Calculated properties

When barium manganese titanium oxide (BaMn2Ti2O7) [Imm2, No. 44] is calculated with r2SCAN+U, the E_above_hull is 47 meV/atom and the D_calc is 4.70 g cm⁻³.

We ran r2SCAN+rVV10 on thallium cerium selenide (TlCeSe2) [R-3m, No. 166] and found that its E_above_hull is 0.0 meV/atom, its cohesion energy is 4.60 eV/atom, its D_calc is 6.73 g cm⁻³ and its ΔEf with SOC is -1.538 eV/atom.

When cesium thallium iodide (CsTlI4) [P21/c, No. 14] is calculated with r2SCAN+rVV10, the E_above_hull is 24 meV/atom, the cohesion energy is 2.34 eV/atom, the D_calc is 5.09 g cm⁻³ and the ΔEf with SOC is -0.848 eV/atom.

We ran r2SCAN+U on lithium iron fluoride (Li2FeF5) [Cmcm, No. 63] and found that its E_above_hull is 29 meV/atom and its D_calc is 2.95 g cm⁻³.